When Mn3FeCo4Bi2 in I4/mmm is calculated with r²SCAN, the compression modulus is 92 GPa.
When a (331)-oriented surface of L21 Mn2TiSi is calculated with r²SCAN, the E_surf is 2.1 J m-2.
When Pt(001) bonded to SrO-terminated SrTiO3(001) is calculated with r2SCAN+rVV10 with HSE06 band edges, the Schottky barrier Φ_n is 1.33 eV.
When vanadium nickel silicide (V2NiSi) in P4/mmm, no. 123 is calculated with r²SCAN, the magnitude of e²qQ/h at the Ni site is 18.3 MHz, the highest zero-field quadrupole resonance frequency of the Ni nuclei is 9.14 MHz, the principal EFG component V_zz at the Si site is -2.18 ×10²¹ V/m² and the Si-site field-gradient asymmetry parameter is 0.00.
We ran r2SCAN+rVV10 on (CH6N3)(BF4) in R3m and found that its effective mass of electrons is 2.60 m_0.
We ran HSE06 on NaScB2O5 in P2_1/c, no. 14 and found that its calculated bandgap is 7.0 eV.
We ran r2SCAN + SOC on iron aluminum silicide (Fe3Al2Si4) in Cmcm, no. 63 (remark: The undoped crystal's own electrons and holes change the coefficient by 10 μV/K or more up to 10²¹ per cm³ at 300 K, up to 10²¹ at 600 K and up to 10²¹ at 900 K, and the second set's often at heavier doping and lower temperature too. Those values hang on the overlap, and on giving electrons and holes the same relaxation time) and found that its intrinsic Seebeck coefficient along the a axis at 300 K is -1 μV K⁻¹, its intrinsic Seebeck coefficient along the a axis at 600 K is 1 μV K⁻¹, its intrinsic Seebeck coefficient along the a axis at 900 K is 5 μV K⁻¹, its undoped b-axis Seebeck coefficient at 300 K is 14 μV K⁻¹, its undoped b-axis Seebeck coefficient at 600 K is 21 μV K⁻¹ and its undoped b-axis Seebeck coefficient at 900 K is 23 μV K⁻¹.
We ran r2SCAN+rVV10 on CsPaOBr4 in C2/m and found that its average Bader charge of Cs is 0.84 e, its average Bader charge of Pa is 2.70 e, its average Bader charge of O is -1.14 e and its average Bader charge of Br is -0.60 e.